Formula	Functional	Unit-cell volume [Å³]	Number of atoms in the cell
NiAs-type IrSn	DFT-r2SCAN	77.91	4